First-principles data

According to r2SCAN, La₃Gd₅O₁₂ (I2₁2₁2₁, no. 24) has a La 5d PDOS per atom integrated over occupied states of 1.2, a lanthanum 5d band centre (filled states only, valence band top at zero) of -1.95 eV, a La 4f PDOS per atom integrated over occupied states of 0.2, a lanthanum 4f band centre (filled states only, valence band top at zero) of -0.95 eV, a Gd 5d PDOS per atom integrated over occupied states of 1.2 and a gadolinium 5d band centre (filled states only, valence band top at zero) of -1.89 eV.

At the r2SCAN+rVV10 level, Ta₂MoTe₂S₄ (R3̄m, no. 166) (remark: the magnetic order is undecided) shows a total magnetic moment per atom of 0.14 μB/atom.

At the optB86b-vdW level, Y2TaCo2 (Immm) shows a D(E) averaged from about 0.2 eV below to about 0.2 eV above EF of 0.953 states/eV per atom.

At the r2SCAN level, Zr₃TiCo₈ (R3m, no. 160) shows a Ti-site Vzz of -0.45 ×10²¹ V/m², an asymmetry parameter of the electric field gradient at Ti of 0.00, a size of the Ti NMR quadrupolar coupling CQ of 2.70 MHz and a highest Ti NQR frequency of 0.579 MHz.

At the r2SCAN level, alpha-PbO2-type SnO₂ (Pbcn, no. 60) shows a root-mean-square displacement of Sn along one axis at 0 K of 0.029 Å and a root-mean-square displacement of O along one axis at 0 K of 0.052 Å.

According to r2SCAN, CdAl₄SbAs₃Se (Pm, no. 6) (under biaxial strain of +2.25% in the (100) plane) has a hole conductivity effective mass (directional harmonic mean) of 0.302 m₀, a strain energy Es of 10.62 meV atom⁻¹ and an average in-plane normal stress (+ tensile, − compressive) of 2.974 GPa.

According to r2SCAN shifted to the HSE06 gap, NaLiTiS3 (P21/m) has a computed onset–gap separation (E_onset − E_gap) of 0.16 eV, a direct absorption onset at α = 10 μm⁻¹ of 2.09 eV and a theoretical maximum power conversion efficiency of a 0.5 μm thick solar cell from direct absorption of 22.7 %.

At the r2SCAN with spin–orbit coupling level, electrons in Zr2TeS3 (C2/m) (remark: The undoped crystal's own electrons and holes change the coefficient by 10 μV/K or more up to 10¹⁹ per cm³ at 300 K, up to 10²⁰ at 600 K and up to 10²¹ at 900 K, and the second set's often at heavier doping and lower temperature too. Those values, of which some even have their sign reversed, hang on the gap, and on giving electrons and holes the same relaxation time. r2SCAN usually makes a gap too narrow. HSE06 gives these bands a gap of 0.39 eV) shows a peak thermoelectric power factor per relaxation time at 300 K for a thermopower magnitude of 100 μV/K or more of 14 ×10¹⁰ W/(m K² s).

At the r2SCAN+rVV10 level, C₁₉H₁₆N₂OS (P1, no. 1) shows a N 2p PDOS per atom integrated over occupied states of 3.5, a nitrogen 2p band centre (filled states only, valence band top at zero) of -4.87 eV, a S 3p PDOS per atom integrated over occupied states of 4.4 and a sulfur 3p band centre (filled states only, valence band top at zero) of -1.24 eV.

At the GW (G0W0@r2SCAN) level, Sr₂GeO₄ (Ama2, no. 40) shows a computed energy band gap of 5.95 eV.

At the r2SCAN+rVV10 with HSE06 band edges level, an orthorhombic YFeO₃ (001)/cubic AgCl (110) stack shows an Ev(YFeO₃) - Ev(AgCl) of -0.39 eV and an Ec(YFeO₃) - Ec(AgCl) of 0.89 eV.

At the r2SCAN level, Zr₃Fe₂Zn₃ (P6̄2m, no. 189) shows a Zr 4d PDOS per atom integrated over occupied states of 3.4, an occupied Zr 4d band center relative to the Fermi level of -2.08 eV, a Fe 3d PDOS per atom integrated over occupied states of 6.8, an occupied Fe 3d band center relative to the Fermi level of -2.47 eV, a Zn 3d PDOS per atom integrated over occupied states of 9.9 and an occupied Zn 3d band center relative to the Fermi level of -7.35 eV.

According to PBEsol+DMFT, CrPt₂In (P4/mmm, no. 123) (under biaxial strain of +2.4% in the (001) plane) has a long-time d-shell moment in the paramagnet (maximum over sites) of 4.283 μ_B and a maximum equal-time d-shell moment of 4.376 μ_B.

At the SevenNet-l3i5 (machine-learned potential) level, Mn3Sn2S2 (R-3m) shows an elastic constant C44 of 21.71 GPa, a Poisson's ratio (Hill) of 0.370, an aggregate compressional wave velocity VP of 4.560 km s⁻¹, a polycrystalline shear wave velocity of 2.071 km s⁻¹ and a Debye temperature from elastic constants of 271.2 K.

At the r2SCAN+rVV10 level, C₄H₁₃N₃NiO₆V₂ (P1̄, no. 2) shows a paramagnetic Curie–Weiss temperature of 6.7 K.

At the r2SCAN+SOC level, Pt5InGe (P4/mmm) shows a D(E) averaged from about 0.2 eV below to about 0.2 eV above EF of 0.447 states/eV per atom.

According to r2SCAN with HSE06 band edges, a hydrogen interstitial defect (Hᵢ) in Sc₃InS₆ (R3, no. 146) (growth conditions giving the lowest defect formation energy) has an E_form (EF at midgap) of 0.97 eV.

According to DD-PBE0, GeSi₄ (I4̄m2, no. 119) has a computed direct band gap of 0.907 eV.

According to HSE06, Ca₂UN₃ (Immm, no. 71) has a computed energy band gap of 2.38 eV.

According to r2SCAN+rVV10, BaSrAuN (Cmcm) has a closest Sr–N contact distance of 2.58 Å, a closest Ba–N contact distance of 2.69 Å and a distance between nearest gold atoms of 3.14 Å.

At the r2SCAN+SOC level, AgHg₂InS₄ (I4̄2m, no. 121) (remark: doubtful: the gap is so narrow that the bands may be inverted) shows an electron effective mass m* of 0.05 m₀.

According to r2SCAN, Ru₂Rh (Cm, no. 8) has an imaginary part of the interband dielectric function at 3 eV of 31 and an imaginary part of the interband dielectric function at 5 eV of 7.1.

According to HSE06 with spin–orbit coupling, holes in BaZnAs2O7 (P21/c) (remark: The holes are so heavy that they may hop rather than move in bands, which the calculation assumes) has a Seebeck coefficient (1e+18 cm⁻³ doping, 600 K) of 811 μV K⁻¹, a Seebeck coefficient (1e+19 cm⁻³ doping, 600 K) of 612 μV K⁻¹, a Seebeck coefficient (1e+20 cm⁻³ doping, 600 K) of 414 μV K⁻¹ and a Seebeck coefficient (1e+21 cm⁻³ doping, 600 K) of 217 μV K⁻¹.

At the PET-OMAD-S (machine-learned potential) level, Ru₂CuAl (P4/mmm, no. 123) shows a lowest ω_opt(Γ) (< 0 if imaginary) of 47.48 cm-1.